gallium(III) phosphide (GaP), (001) in-plane biaxial strain of -0.8% | DFT-r2SCAN | electron band mass 0.30 mₑ [expt.: GaP (F-43m): electron mass 0.25 m_e (n-type, cyclotron mass, B along [100], pulsed-field cyclotron resonance)]